crystal, space group, functional, result
AgMg4Zr, P4/mmm, SCAN+rVV10, unit-cell volume 122.4 Å³; number of atoms in the cell 6
RhInCu2, Pmm2, PET-OMAD-S (machine-learned potential), unit-cell volume (Z = 2) 113.7 Å³
zincblende magnesium sulfide, -, r²SCAN+D3(BJ), unit-cell volume (Z = 4) 177.9 Å³
B8Hf5Mg3, P-3m1, r2SCAN, unit-cell volume 415.4 Å³; number of atoms in the cell 32